Computed values

Al11MgRh in C2/m by r2SCAN meta-GGA => average Bader charge of Mg 1.55 e, average Bader charge of Rh -4.01 e, average Bader charge of Al 0.22 e
AlNiRuY2 in Imm2 by r2SCAN meta-GGA => average Bader charge of Y 1.55 e, average Bader charge of Ni -1.63 e, average Bader charge of Ru -2.39 e, average Bader charge of Al 0.92 e
CaLa2Ag2Al7 in R-3m by r2SCAN meta-GGA => average Bader charge of Ca 1.40 e, average Bader charge of La 1.10 e, average Bader charge of Ag -1.41 e, average Bader charge of Al -0.11 e
HfNi4Rh in F-43m by r2SCAN meta-GGA => average Bader charge of Hf 1.78 e, average Bader charge of Ni -0.29 e, average Bader charge of Rh -0.61 e
Ru5Ta in Cmmm by r2SCAN meta-GGA => average Bader charge of Ta 1.43 e, average Bader charge of Ru -0.29 e
MoN4Sr3 in C2/c by r2SCAN meta-GGA => average Bader charge of Sr 1.50 e, average Bader charge of Mo 2.06 e, average Bader charge of N -1.64 e
AgAlCl6Mg in P-31c by r2SCAN meta-GGA => average Bader charge of Ag 0.68 e, average Bader charge of Mg 1.74 e, average Bader charge of Al 2.47 e, average Bader charge of Cl -0.81 e
B2InY2 in Cmmm by r2SCAN meta-GGA => average Bader charge of Y 1.52 e, average Bader charge of In -1.05 e, average Bader charge of B -1.00 e
AuNb2Sn in P4/mmm by r2SCAN meta-GGA => average Bader charge of Nb 0.74 e, average Bader charge of Au -1.34 e, average Bader charge of Sn -0.13 e
Ag2Na2NpS4 in C2/m by r2SCAN meta-GGA => average Bader charge of Na 0.87 e, average Bader charge of Ag 0.31 e, average Bader charge of Np 2.00 e, average Bader charge of S -1.09 e
SrAg3Au in Cmcm by r2SCAN meta-GGA => average Bader charge of Sr 1.44 e, average Bader charge of Ag -0.19 e, average Bader charge of Au -0.87 e
Ga2LaPt2Zn in P-3m1 by r2SCAN meta-GGA => average Bader charge of La 1.68 e, average Bader charge of Pt -1.43 e, average Bader charge of Zn 0.45 e, average Bader charge of Ga 0.36 e